At the r2SCAN with spin-orbit coupling, self-consistent level, SrFe12O19 in P63/mmc shows a MCA constant K from self-consistent r2SCAN calculations of 0.39 MJ/m³ and a self-consistent r2SCAN magnetic anisotropy energy per magnetic atom of 0.071 meV.